According to DFT-r2SCAN, Zn<sub>2</sub>Co<sub>3</sub>Ge<sub>2</sub> in R-3m has a cell volume (hexagonal axes) of 264.6 Å³ and a number of formula units Z of 3.
At the HSEsol level, KNdS2 in R-3m shows a unit-cell volume (hexagonal axes) of 324.7 Å³ and a number of atoms in the cell of 12.